Task: estimate the r2SCAN with spin-orbit coupling in second variation result for WFe7C (I-4m2, tetragonal).
Answer: orbital moment m_L of the most magnetic atom calculated with r²SCAN 0.046 Bohr magnetons